DFT results

Compound  Space group  Method  Result
Ba4MgSn  P4/mmm  DFT (PBEsol)  cell volume V (6 atoms) 270.8 Å³
KErMo2O8  No. 60  r2SCAN meta-GGA  cell volume V (48 atoms) 734.4 Å³